Formula, Symmetry, Method, Conventional cell volume [Å³], Number of formula units Z
MnFeNi₂Sb₂, "P4̄m2, tetragonal", DFT (r2SCAN), 101.6, 1
Mg₃ZnS₄, "Pm3̄m, cubic", PBE+D3(BJ), 134.7, 1